DFT results

VASP (PBEsol with hybrid band edges) predicts that Ag-doped SnS (10^16.3 cm⁻³) grown at 300 °C with an anion share of 1 has a log₁₀(p/cm⁻³) of 18.29, an acceptor binding energy of 0.00140 eV, a log₁₀(solubility/cm⁻³) of 18.31 and a supersaturation in energy terms of -0.247 eV.
PBE+D3(BJ) predicts that a 2D slab of In3SSe2 (Cm, No. 8) (1 layer) has an energy of cleavage of 0.31 J/m^2.
r2SCAN gives the mercury sulfide Hg3S2 (P3221, No. 154) an electronic part of the relative permittivity at the r²SCAN level of 9.77.
revPBE+D3 predicts that a 2D slab of BiSSbTe2 (R3m, No. 160) (3 layers) has an energy of cleavage of 0.58 J/m^2.
r2SCAN gives the Ag-Cu-Sn compound Ag3Cu3Sn2 (P-6m2, No. 187) a volume of 16.6 Å3/atom.
PBE gives the Pt-Zn-Ga compound PtZnGa (F-43m, No. 216) (wavelength: 532, thickness: 10) a lowest principal plasma energy of 7.84 eV, a spectral reflectance at 532 nm of 72 %, a localized surface plasmon resonance quality factor −ε_1/ε_2 at 532 nm of 1.46, a CIELAB L* of 89, a CIELAB a* of -2 and a b* value of 22.
r2SCAN gives F2ILiO2 (Pnna, No. 52) (window: 120 400) a dominant Raman peak position (120–400 cm⁻¹ window) of 397 cm^-1, a scattering efficiency S of the strongest band at Raman shifts from 120 to 400 cm⁻¹ of 56.1 10⁻⁹ per cm and steradian, a combined scattering efficiency of all Raman peaks from 120 to 400 cm⁻¹ (longitudinal optical phonons omitted) of 211.2 10⁻⁹ per cm and steradian, a peak area of the strongest Raman mode in the 120–400 cm⁻¹ region normalized to the area of the entire spectrum of 5 % and a highest Γ-point phonon frequency without LO–TO splitting of 867 cm^-1.
PET-OMAD-S (machine-learned potential) gives InBP2 (P-4m2) (remark: without LO-TO splitting) a highest Γ-point phonon frequency of 629 cm^-1.
PBEsol predicts that the Ti-Nb-Mo compound TiNbMo2 (P2/m, No. 10) has a mean bond length between the Ti site and its 8 nearest neighbours of 2.741 Å.
r2SCAN predicts that the Au-Be-In-Al compound Au2BeInAl (P63mc, No. 186) has a calculated bandgap energy of 0.00 eV.
r2SCAN gives the thorium rhodium carbide ThRhC2 (Amm2, No. 38) a heat of formation of -0.38 eV/atom.
HSE06 predicts that antimony trichloride (SbCl3) (P63/mmc, No. 194) has a calculated E_g^dir of 3.88 eV.